First-principles data

| formula | symmetry | theory | result |
|---|---|---|---|
| Ta3TiC2 | P3m1 | PET-OMat-S (machine-learned potential) | volume of the conventional unit cell (Z = 1) 82.54 Å³ |
| tetragonal Ca2GaNRh | P4/mmm | vdW-DF3-opt1 | unit-cell volume (5 atoms) 91.95 Å³ |
| PbGeSe4 | Cmmm | PBE | cell volume (Z = 2) 341.5 Å³ |
| YAH (AlO3Y) | - | vdW-DF3-opt2 | volume of the conventional unit cell (10 atoms) 118.1 Å³ |
| InGaAl2As2Sb2 | Fmm2 | PBE | volume of the unit cell (32 atoms) 898.6 Å³ |
| orthorhombic CuO4PtZn | Imma | r2SCAN+U | conventional cell volume (Z = 4) 310.5 Å³ |
| orthorhombic Ir2MoTi3 | Cmmm | MACE-MPA-0 (machine-learned potential) | conventional cell volume 181.3 Å³; number of atoms in the cell 12; volume per atom 15.11 Å³ |
| orthorhombic Dy3NiSi2 | Pnma | r2SCAN | unit-cell volume 518.4 Å³; number of atoms in the cell 24 |
| hexagonal AsCa3Na3Sb2 | P-62m | r2SCAN+SOC | cell volume (Z = 1) 246.4 Å³ |
| tetragonal AsCdCs | P4/nmm | HSE06 | conventional cell volume 194.5 Å³; number of atoms in the cell 6 |
| trigonal Ac3Al2FeO9 | P-3m1 | HSE06 | unit cell volume (15 atoms) 176.4 Å³ |
| orthorhombic GaInN5Sc3 | Imm2 | vdW-DF2 | unit cell volume 243.5 Å³; number of atoms in the cell 20 |
| rhombohedral Ba3Na4O24SrTa4Ti4 | R3m | r2SCAN+rVV10 | volume of the unit cell (hexagonal axes) 1482 Å³; number of formula units Z 3 |
| orthorhombic CoO2Zn | Pna21 | r2SCAN+U | volume of the conventional unit cell (Z = 4) 190.4 Å³; volume per atom 11.90 Å³ |
| orthorhombic AsGaIn2Sb2 | F222 | r2SCAN | unit-cell volume 591.3 Å³; number of formula units Z 4 |
| Ge2TeSe | Cm | r2SCAN | volume of the conventional unit cell 207.3 Å³; number of formula units Z 2; volume per atom 25.91 Å³ |